DFT results

crystal; symmetry; functional; result
Nb-W-Mo compound NbWMo; P3m1; PBEsol; unit cell volume (Z = 1) 48.24 Å³
cesium rubidium gold oxide CsRbAu2O2; Immm; r²SCAN+D3(BJ)-ATM; "cell volume V 603.3 Å³; number of formula units Z 4; volume per atom 25.14 Å³"
Mo-Co-Pt compound Mo2Co3Pt4; C2/m; EAM (force field); "cell volume V (Z = 2) 247.9 Å³; volume per atom 13.77 Å³"
ScHfIr2; Immm; PBEsol; volume of the unit cell (8 atoms) 133.1 Å³
Ga2GeSiO7; Cm; MACE-MPA-0 (machine-learned potential); "unit cell volume 250.2 Å³; number of formula units Z 2"
Mg2BiSbN4; Pmn21; PBEsol; "unit cell volume 241.0 Å³; number of atoms in the cell 16"
lithium scandium niobium nitride Li4ScNbN4; P2/m; PBEsol; unit-cell volume (10 atoms) 93.80 Å³
NaAlSi2N4; Pc; r2SCAN; "unit cell volume 167.2 Å³; number of atoms in the cell 16"